r2SCAN+rVV10 with dielectric-dependent hybrid r2SCAN band edges predicts that I-42d ZnSnP2(110) on P-4m2 InGaP2(112) [zincblende (110)], fit 3 (remark: not checked against measurements) has a valence band offset ΔEv (positive if lower in InGaP2) of 0.08 eV and a conduction band offset ΔEc (positive if lower in InGaP2) of -0.04 eV.